Compound; Space group; Theory; Largest principal value of the undoped σ/τ tensor at 600 K [×10¹⁸ per Ω m s]; Largest principal value of the undoped σ/τ tensor at 900 K [×10¹⁸ per Ω m s]; Intrinsic conductivity per relaxation time σ/τ at 600 K along the second most conductive axis [×10¹⁸ per Ω m s]; Intrinsic conductivity per relaxation time σ/τ at 900 K along the second most conductive axis [×10¹⁸ per Ω m s]; Relaxation-time-normalized conductivity at 600 K (undoped, third-highest principal value) [×10¹⁸ per Ω m s]; Relaxation-time-normalized conductivity at 900 K (undoped, third-highest principal value) [×10¹⁸ per Ω m s]
low-temperature monoclinic BaBiO3; P21/c; HSE06 with spin–orbit coupling; 0.043; 0.50; 0.031; 0.39; 0.026; 0.34